Calculated properties

Ti6Ga2As (space group P-62m) by r²SCAN (remark: metallic, and in good metals electrons carry most of the heat) → electronic thermal conductivity by Wiedemann Franz at 300 K 15 W/(m K), bulk over shear modulus 1.75, longitudinal sound speed 6.48 km/s, transverse sound speed 3.69 km/s, mean sound speed 4.10 km/s, Debye temperature 481 K, minimum lattice thermal conductivity 1.2 W/(m K)
Ba(ClO$_{3}$)$_{2}$·H$_{2}$O (space group C2/c), holes by HSE06 + SOC (remark: The holes are so heavy that they may hop rather than move in bands, which the calculation assumes) → Seebeck coefficient at 300 K (doping 1e+18 per cm³) 770 μV/K, Seebeck coefficient at 300 K (doping 1e+19 per cm³) 571 μV/K, Seebeck coefficient at 300 K (doping 1e+20 per cm³) 373 μV/K, Seebeck coefficient at 300 K (doping 1e+21 per cm³) 176 μV/K
LiSrAlF6 (space group P-31c) by r²SCAN → formation energy -3.88 eV per atom
K2NiF4-type Rb$_{2}$MnF$_{4}$ by GGA-PBEsol → elastic constant C44 15.45 GPa, largest spin moment on one atom 4.445 μB, longitudinal speed of sound in a polycrystal 4.156 km/s
YScRh (space group Pnma) by r²SCAN → unscreened plasma energy of free electrons 2.11 eV, least unscreened plasma energy over polarisations 1.76 eV, lowest plasmon 12.55 eV, sunlight absorbed by an opaque piece 47 %, daylight through a 10 nm film 29 %, width of hyperbolic range 0.00 eV
ordered CdS$_{0.8}$Se$_{0.2}$ (space group R3m) by Stillinger-Weber (force field) → lowest optical phonon at the zone centre (negative if imaginary) 49.36 cm⁻¹
Rb2CdCl2Br2 (space group I4/mmm) by PBE0 → lowest optical phonon at the zone centre (negative if imaginary) 40.66 cm⁻¹
PtSnTe (space group P2$_{1}$3) by r²SCAN → elastic constant (C11) 206 GPa, elastic constant (C12) 57.4 GPa, elastic constant (C44) 53.2 GPa
HfMnRh$_{2}$ (space group P4/mmm) by r2SCAN + SOC → orbital moments (spins along a, Hf) -0.006 μB
ZrNiAl$_{3}$ (space group P2$_{1}$/m) by r²SCAN → mean Bader charge (Zr) 1.21 e, mean Bader charge (Ni) -3.71 e, mean Bader charge (Al) 0.83 e
HfTi4ZrN6 (space group P4/mmm) by HSE → calculated band gap 0.00 eV
Fe$_{6}$NiRh (space group Cmmm) by r²SCAN → nearest neighbours (Fe–Fe) 2.48 Å, nearest neighbours (Fe–Ni) 2.49 Å, nearest neighbours (Fe–Rh) 2.51 Å